First-principles data

We ran HSE06 on OSr (P63/mmc) (started as wurtzite) and found that its calculated lowest direct bandgap is 4.009 eV. Experimentally, OSr (phase not stated) has a smallest direct gap of 5.79 eV (2 K, at X).